When Bi$_{2}$MoO$_{6}$ (Cmce) is calculated with MACE-MPA-0 (machine-learned potential), the cell volume V (Z = 4) is 508.0 Å³.

When boron monophosphide (P-6m2) is calculated with rev-vdW-DF2, the volume of the conventional unit cell is 63.85 Å³ and the number of atoms in the cell is 4.

We ran EAM (force field) on Cu$_{2}$Pt (I4/mmm) (remark: doubtful: it relaxed to a cell whose proportions differ from the given one's by over 8%) and found that its unit cell volume (6 atoms) is 73.24 Å³ and its volume per atom is 12.21 Å³.

When Al$_{4}$LaSr (F-43m) is calculated with r²SCAN, the volume of the unit cell (Z = 4) is 546.5 Å³ and the volume per atom is 22.77 Å³.

When MnPtY (P4/nmm) is calculated with r²SCAN, the unit-cell volume (Z = 2) is 121.3 Å³.

When Cr3NiAs4 (P-3m1) is calculated with GGA-PBEsol, the unit-cell volume is 118.3 Å³ and the number of formula units Z is 1.

We ran r2SCAN+rVV10 on Br$_{3}$H$_{3}$NY (P-1) and found that its unit cell volume is 666.6 Å³ and its number of atoms in the cell is 32.

We ran r2SCAN+rVV10 on IrZn2Sb (P63cm) and found that its cell volume V is 416.2 Å³ and its number of atoms in the cell is 24.

We ran HSE on bismuth cobaltate (Pnma) and found that its volume of the unit cell (20 atoms) is 215.4 Å³.

We ran GGA-PBE on AgAl$_{3}$FeNi$_{3}$ (P4mm) and found that its unit cell volume is 100.4 Å³ and its number of formula units Z is 1.

We ran GGA-PBEsol on cubic lead hafnium oxide (Pm-3m) and found that its volume of the unit cell (5 atoms) is 69.27 Å³.

We ran r²SCAN on lanthanum tungsten nitride (Cmcm) and found that its unit cell volume is 338.4 Å³ and its number of atoms in the cell is 20.

We ran PET-OMat-S (machine-learned potential) on Al$_{3}$Mo (P6$_{3}$/mmc) and found that its conventional cell volume (Z = 2) is 123.4 Å³ and its volume per atom is 15.43 Å³.

When boron monoselenide (R3m) is calculated with SCAN+rVV10, the cell volume V (hexagonal axes) is 195.6 Å³, the number of formula units Z is 6 and the volume per atom is 16.30 Å³.

When S$_{4}$Se$_{4}$Sn$_{3}$Ta (P3m1) is calculated with r2SCAN+D3(BJ), the unit cell volume (12 atoms) is 294.6 Å³.

We ran r²SCAN on Sn5C4Ge (Imm2) and found that its unit-cell volume is 363.0 Å³ and its number of formula units Z is 2.